Ag₂Cu₃Al₅ (space group Cm, No. 8), biaxial ε∥ = -2.4%, (100) plane by PET-OMAD-S (machine-learned potential) => strain energy per atom 9.666 meV atom⁻¹, average in-plane stress (tensile positive) -4.248 GPa
Mg₅ZnTe₆ (space group P3̄1m, No. 162), +2% uniaxial strain parallel to [0001] by PBEsol => strain energy per atom 2.390 meV atom⁻¹, uniaxial stress σ (positive in tension) 1.388 GPa
wurtz-stannite AgCd₂GaS₄, biaxial ε∥ = -1.5%, (001) plane by MACE-MPA-0 (machine-learned potential) => strain energy per atom 3.154 meV atom⁻¹, average in-plane stress (tensile positive) -1.400 GPa
ordered PbSe₀.₅S₀.₅ (space group P4/mmm, No. 123), biaxial ε∥ = +0.75%, (001) plane by TPSS => strain energy per atom 1.370 meV atom⁻¹, average in-plane stress (tensile positive) 1.027 GPa
Ag₂GeS₂Te (space group Imm2, No. 44), +3% [001]/[100] shear strain by PBEsol => strain energy per atom 1.298 meV atom⁻¹, shear stress 0.570 GPa
CaCd₂P₂ (space group P3̄m1, No. 164), biaxial ε∥ = +2%, (0001) plane by PBEsol => strain energy per atom 7.107 meV atom⁻¹, average in-plane stress (tensile positive) 2.717 GPa
MoTe2 (space group P-6m2), +3% biaxial strain in the (0001) plane by LDA => strain energy per atom 20.74 meV atom⁻¹, average in-plane stress (tensile positive) 4.031 GPa
BaMgAg₂V₂O₈ (space group P3̄, No. 147), under uniaxial strain of +1.6% in the [0001] direction, other dimensions fixed by PBEsol => strain energy per atom 0.915 meV atom⁻¹, uniaxial stress σ (positive in tension) 1.729 GPa
HfZrNi₂Au (space group Cmmm, No. 65), biaxial ε∥ = -1%, (001) plane by PBEsol => strain energy per atom 2.680 meV atom⁻¹, average in-plane stress (tensile positive) -2.441 GPa
Sr₃Ti₂SnO₉ (space group P3̄m1, No. 164), -2.4% uniaxial strain parallel to [112̄0] by rigid-ion Morse (force field) => strain energy per atom 5.792 meV atom⁻¹, uniaxial stress σ (positive in tension) -6.262 GPa
InAlO₃ (space group R3c, No. 161), biaxially strained by -3% in the (101̄0) plane, cell otherwise fixed by r2SCAN => strain energy per atom 26.06 meV atom⁻¹, average in-plane stress (tensile positive) -14.54 GPa
Li₂Ba₂ZrS₅ (space group C2/m, No. 12), biaxially strained by +1% in the (001) plane, cell otherwise fixed by PBEsol => strain energy per atom 1.795 meV atom⁻¹, average in-plane stress (tensile positive) 1.246 GPa